Simulation summary

Ni2TeS3 in R-3m | r²SCAN+rVV10, at 300 K with vibrations | r2SCAN volume at 300 K including vibrational effects 18.50 A^3/atom